DFT results

crystal & space group & theory & remark & result \\
\hline
angelellite (Fe$_{4}$As$_{2}$O$_{11}$) & - & SevenNet-l3i5 (machine-learned potential) & not the ground state & unit-cell volume 200.6 Å³; number of formula units Z 1; volume per atom 11.80 Å³ \\
RbAgCuF6 & C2/c & r2SCAN & - & conventional cell volume (Z = 4) 551.9 Å³ \\
tetragonal NiPt$_{3}$ & P4/mmm & rSCAN & not the ground state; doubtful & volume of the conventional unit cell (4 atoms) 57.03 Å³; volume per atom 14.26 Å³ \\
orthorhombic TlPd$_{2}$TiO$_{5}$ & Imma & r2SCAN & - & unit-cell volume (Z = 4) 458.6 Å³; volume per atom 12.74 Å³ \\
trigonal magnesium tin nitride (MgSnN$_{2}$) & P3m1 & PBE+D3(BJ) & - & cell volume V 57.85 Å³; number of atoms in the cell 4; volume per atom 14.46 Å³ \\
cubic YbLu$_{2}$O$_{4}$ & Fd$\bar{3}$m & r2SCAN & - & volume of the conventional unit cell 835.0 Å³; number of atoms in the cell 56 \\
hexagonal AuRh & P$\bar{6}$m2 & PBEsol & - & conventional cell volume (Z = 1) 30.69 Å³; volume per atom 15.35 Å³ \\
cubic sulfur (S) & Pm$\bar{3}$m & r2SCAN+D4 & - & volume of the conventional unit cell (1 atom) 16.76 Å³ \\
triclinic PbCuAsO$_{4}$ & P$\bar{1}$ & HSEsol & - & unit cell volume (Z = 2) 215.9 Å³ \\
Fe3Al3Ge4 & Im-3m & r2SCAN & - & unit cell volume (40 atoms) 603.2 Å³ \\
La2YMoO6 & P1 & HSE06 & not the ground state & volume of the unit cell (Z = 2) 310.0 Å³; volume per atom 15.50 Å³ \\
Sn2Re2S7Se & P3m1 & PBE+D3(BJ) & - & volume of the unit cell 239.3 Å³; number of formula units Z 1 \\